Within r²SCAN, tetragonal MgW2Ir3 (space group P4/mmm) is found to have a wavelength (dip in reflectance) of 660 nm and a reflectance (dip in reflectance) of 56 %.